formula	symmetry	theory	maximum local magnetic moment [μ_B]	magnetization [T]	magnitude of the spin polarisation of the Fermi-level density of states [%]
Ti4Mn6AlGe	I4mm	DFT-r2SCAN	3.05	0.77	32